First-principles data

ScTi$_{6}$Sn$_{4}$ in R$\bar{3}$m | r²SCAN | Ti-projected spin moment magnitude from a calculation with spin-orbit coupling: 0.86 μB | net μ$_{spin}$ (SOC): 6.38 μB per formula unit
MgZr$_{2}$S$_{4}$ in P2/m | r²SCAN | V$_{zz}$ at the Mg nucleus: -0.89 ×10²¹ V/m² | magnesium electric field gradient (EFG) asymmetry parameter: 0.19 | Mg quadrupolar coupling magnitude: 4.29 MHz | position of the highest-frequency peak in the magnesium NQR spectrum: 1.28 MHz
Ca$_{5}$GaBi$_{6}$ in C2/m | r2SCAN+rVV10 | mean atoms-in-molecules (AIM) basin volume for Ca: 15.4 Å^3 | mean atoms-in-molecules (AIM) basin volume for Ga: 25.2 Å^3 | mean atoms-in-molecules (AIM) basin volume for Bi: 41.7 Å^3
CaBiO$_{3}$ in R3, at 300 K | r²SCAN | a-axis lattice thermal conductivity of a single 100 nm grain: 2.5 W/(m·K) | κ$_{L}$ ∥ b (within one 100 nm grain): 2.5 W/(m·K) | grain-interior phonon thermal conductivity parallel to c at 100 nm grain size: 2.1 W/(m·K)
PrBi$_{2}$O$_{4}$I in P4/mmm | r²SCAN | mean atoms-in-molecules (AIM) basin volume for Pr: 16.5 Å^3 | mean atoms-in-molecules (AIM) basin volume for Bi: 20.9 Å^3 | mean atoms-in-molecules (AIM) basin volume for O: 14.1 Å^3 | mean atoms-in-molecules (AIM) basin volume for I: 41.2 Å^3
Cs$_{2}$MoCl$_{4}$Br$_{2}$ in I4/mmm, K at the Cs position (K$_{\mathrm{Cs}}$), 1 in 8 | HSE06 (remark: doubtful) | calculated max. energy gap near E$_{F}$: 1.402 eV
α-La$_{2}$WO$_{6}$, La on the W site (La$_{\mathrm{W}}$), site 2a at 0 0.25 0.52 | r2SCAN with HSE06 band edges | number of unpaired spins in charge state 0: 1 | number of unpaired spins in charge state -1: 0.00 | number of unpaired spins in charge state -3: 0.00
Ag$_{6}$Sn in R$\bar{3}$m | r²SCAN | V/N: 18.2 Å3/atom
Cd3Ga2Ge3O12 in Ia-3d | r²SCAN | shear modulus G: 71 GPa | Young's modulus of elasticity: 184 GPa
BeNiHfS$_{4}$ in P3m1 | r2SCAN+rVV10 | formation energy: -1.11 eV atom⁻¹
Mg$_{5}$ZnS$_{2}$Te$_{4}$ in P3m1 | HSEsol | V/N: 28.4 Å3/atom
Mn$_{4}$FeNi$_{5}$ in P2/m | r²SCAN (remark: doubtful: the cells may be in different spin or electronic states, so their differences needn't come from the stated change) | DOS within ~0.4 eV of E$_{F}$: 1.034 states/eV per atom | spin polarisation of the electronic states near the Fermi level: -12.10 %
ScZn$_{4}$Al in C2/m | r²SCAN | C$_{46}$: 19.1 GPa
Y2GaSi3 in Imm2 | r²SCAN | σ$_{abs}$/V for a small spherical nanoparticle in water at λ = 400–700 nm: 16 μm²/μm³ | σ$_{abs}$/V for a small spherical nanoparticle in water at λ = 700–1350 nm: 5.3 μm²/μm³
ScHfN$_{2}$ in R$\bar{3}$m | r²SCAN | shear modulus G: 186 GPa | Young's modulus of elasticity: 444 GPa | Poisson's coefficient ν: 0.20 | density ρ: 9.10 g/cm^3 | inverse volume compressibility: 244 GPa | A^U: 0.02
AgInGa$_{11}$ in C2/m | r²SCAN | V$_{zz}$ at the Ag nucleus: -2.25 ×10²¹ V/m² | silver electric field gradient (EFG) asymmetry parameter: 0.72 | V$_{zz}$ at the In nucleus: 9.49 ×10²¹ V/m² | indium electric field gradient (EFG) asymmetry parameter: 0.45 | In quadrupolar coupling magnitude: 177 MHz | position of the highest-frequency peak in the indium NQR spectrum: 29.0 MHz
AuScS$_{2}$ in R3m | HSE06 | calculated E$_{gap}$: 1.51 eV
NiAs-type BaO | B3PW91 | calculated E$_{gap}$: 4.19 eV [lab value: BaO (phase not stated): band gap = 3.98 eV (2 K, direct, at X)]
Na$_{3}$NpO$_{4}$(OH)$_{2}$·2H$_{2}$O in P2$_{1}$/c | r²SCAN | C$_{11}$: 68.3 GPa | C$_{12}$: 21.3 GPa | C$_{13}$: 24.6 GPa | C$_{22}$: 67.9 GPa | C$_{23}$: 18.9 GPa | C$_{33}$: 67.2 GPa
Mo$_{3}$Pt$_{3}$Co$_{2}$ in Pmm2 | r²SCAN | net magnetization: 0.44 Bohr magnetons per atom
Nb(110) in contact with Ta$_{2}$Si(112) | r2SCAN+rVV10 | work of separation: 4.23 J m⁻² | work of adhesion (capped at twice the metal surface energy): 4.23 J m⁻² | angle of contact: 45 degrees | equilibrium interfacial distance d$_{0}$: 1.92 Å
Rh₂NdB₂C in I4/mmm, (112) slab, top layer B, then NdRh₂C | r²SCAN | outward relaxation of surface B atoms relative to the slab center: -0.38 Å
SrIn$_{6}$Ga$_{2}$ in P4/mmm | r²SCAN | worst-axis resistivity scaling figure of merit ρ$_{0}$ × λ: 17.9 ×10⁻¹⁶ Ω m²
TiCuAl2 in Fm-3m | PET-OMat-S (machine-learned potential) | lowest optical phonon frequency at Γ (imaginary shown as negative): 148.5 cm-1
Y2Ir2Al in C2/c | r²SCAN | σ$_{abs}$/V for a small spherical nanoparticle in water at λ = 400–700 nm: 15 μm²/μm³ | σ$_{abs}$/V for a small spherical nanoparticle in water at λ = 700–1350 nm: 5.4 μm²/μm³
MnTeS in P3m1 | r2SCAN+rVV10 | formation energy: -0.58 eV atom⁻¹
Sr$_{2}$ZnBiSb in Cmc2$_{1}$ | r2SCAN+rVV10 | bulk-to-shear modulus ratio: 1.74 | longitudinal sound velocity v$_{L}$: 3.33 km/s | sound velocity v$_{T}$ (shear mode): 1.90 km/s | average sound speed v$_{avg}$: 2.11 km/s | Debye temperature T$_{D}$: 197 K | κ$_{min}$: 0.39 W/(m·K)
AgCdInSe$_{3}$ in Cm, vacancy on the Cd sublattice (V$_{\mathrm{Cd}}$), in the growth that favours it most | r2SCAN+rVV10 with HSE06 band edges (remark: further charges may be stable) | defect formation energy at mid-gap: 1.19 eV
Pd$_{7}$InSi$_{2}$ in I4/mmm | r²SCAN | ⟨q$_{Bader}$⟩(Pd): -0.39 e | ⟨q$_{Bader}$⟩(In): 0.80 e | ⟨q$_{Bader}$⟩(Si): 0.96 e
MgCd$_{7}$Te$_{8}$ in F$\bar{4}$3m, In at the Cd position (In$_{\mathrm{Cd}}$), site 4b at 0.5 0.5 0.5, in the growth that favours it most | r2SCAN+rVV10 with HSE06 band edges | defect formation energy at mid-gap: 0.00 eV
Ca$_{3}$Mg$_{2}$Ga$_{4}$ in C2/m | r²SCAN | bulk modulus: 42 GPa
Hg$_{2}$MgSe$_{2}$Te in Immm | TASK | DOS within ~0.2 eV of E$_{F}$: 0.288 states/eV per atom